DFT results

When Ta3N5 (Cmcm) is calculated with optB88-vdW, the volume of the conventional unit cell is 415.0 Å³ and the number of formula units Z is 4.
When Cd1 Cl6 Cs1 Y1 (P312, #149) is calculated with DFT-r2SCAN, the volume of the conventional unit cell (Z = 1) is 319.5 Å³.
We ran DFT-PBE on Cd2 Se1 Te1 (P-6m2, #187) and found that its volume of the conventional unit cell is 105.4 Å³ and its number of formula units Z is 1.
When α-Ca is calculated with DFT-PBE, the volume of the conventional unit cell is 168.8 Å³ and the number of atoms in the cell is 4.
We ran DFT-PBE on Ag1 Ba1 Cu1 O2 (C2/c, #15) and found that its volume of the conventional unit cell is 361.9 Å³ and its number of formula units Z is 4.
We ran r2SCAN+D4 on Au2 Te6 Ti1 (P-31m, #162) and found that its volume of the conventional unit cell (9 atoms) is 239.8 Å³ and its volume per atom is 26.65 Å³.
When C1 N3 Ta1 Zr3 (Amm2, #38) is calculated with DFT-r2SCAN, the volume of the conventional unit cell is 190.2 Å³, the number of formula units Z is 2 and the volume per atom is 11.89 Å³.
When zinc-blende CdS (F-43m) is calculated with DFT-r2SCAN, the volume of the conventional unit cell (8 atoms) is 203.6 Å³.